Calculated properties

crystal & space group & case & method & remark & result & experiment \\
\hline
YAgAuSi2 & I-4m2 & - & r²SCAN & - & electrons per atom (filled shells, Y 4d) 2.2; band centre from the Fermi level (filled shells, Y 4d) -2.90 eV; electrons per atom (filled shells, Ag 4d) 9.7; band centre from the Fermi level (filled shells, Ag 4d) -5.94 eV; electrons per atom (filled shells, Au 5d) 9.6; band centre from the Fermi level (filled shells, Au 5d) -5.84 eV & - \\
P-3m1 Rb2PtC2(10-10) on Cmc21 Bi2SiO5(100) & - & - & r2SCAN+rVV10 with HSE06 band edges & - & valence offset (film less substrate) 4.36 eV; conduction offset (film less substrate) 2.11 eV & - \\
orthorhombic Ca$_3$AsN & - & temperature: 300 K & r²SCAN & - & median free path (heat carriers) 2.7 nm; median speed (heat carriers) 2.4 km/s; median lifetime (heat carriers) 1.5 ps & - \\
Hf$_2$Zr$_2$P & P-3m1, #164 & - & r²SCAN & - & formation energy -0.49 eV/atom & - \\
Sr$_4$Al$_6$O$_{12}$Te sodalite & - & - & r2SCAN shifted to the HSE06 gap & - & onset of direct absorption at 10 per μm 4.72 eV; direct absorption at 589 nm 0.00 per μm; efficiency of an ideal solar cell 0.5 μm thick by direct absorption 0.3 % & - \\
Ge & - & - & HSE06 with spin-orbit coupling where it matters, over all directions & - & mean electron effective mass 0.12 m_e & electron mass = 0.082 m_e (light electrons (smaller of two masses)) \\
Zr$_4$Al$_3$C$_6$ & P6$_3$/mmc, #194 & (0001) surface plane & r²SCAN & - & surface energy 1.82 J/m2 & - \\
PrInO$_3$ & Pnma, #62 & interstitial Pr ($\mathrm{Pr_{i}}$) & r2SCAN with HSE06 band edges & further charges may be stable; 4f levels left out & transition level above valence band (+2/+1) 3.04 eV; transition level below conduction band (+2/+1) 1.17 eV; transition level above valence band (+1/0) 4.19 eV; transition level below conduction band (+1/0) 0.01 eV & - \\